First-principles data

Formula, Functional, Remark, Vibrational contribution to the thermal conductivity at 300 K [W/mK]
a-Ni₀.₇₃Si₀.₂₇, DFT (r2SCAN), a learned potential made the glass; some cells are partly ordered; this method failed its lab check, 0.91
a-Co₀.₆₁Ni₀.₂₉Ta₀.₁, DFT (r2SCAN), a learned potential made the glass; some cells are partly ordered; this method failed its lab check, 0.83
a-Fe₀.₇₈Hf₀.₀₈B₀.₁₄, DFT (r2SCAN), a learned potential made the glass; this method failed its lab check, 0.76
a-Co₀.₈₇Zr₀.₀₇B₀.₀₆, DFT (r2SCAN), a learned potential made the glass; some cells are partly ordered; this method failed its lab check, 0.92